CaSn2S3 [I4/mmm], electrons / r2SCAN + spin-orbit coupling (remark: The undoped crystal's own electrons and holes change the coefficient by 10 μV/K or more up to 10¹⁹ per cm³ at 600 K and up to 10¹⁹ at 900 K, and the second set's often at heavier doping and lower temperature too. Those values, of which some even have their sign reversed, hang on the gap, and on giving electrons and holes the same relaxation time. r2SCAN usually makes a gap too narrow. HSE06 gives these bands a gap of 0.47 eV) / Seebeck coefficient at 300 K and a carrier concentration of 1e+18 cm⁻³: -460 μV K⁻¹ / Seebeck coefficient at 300 K and a carrier concentration of 1e+19 cm⁻³: -266 μV K⁻¹ / Seebeck coefficient at 300 K and a carrier concentration of 1e+20 cm⁻³: -90 μV K⁻¹ / Seebeck coefficient at 300 K and a carrier concentration of 1e+21 cm⁻³: -30 μV K⁻¹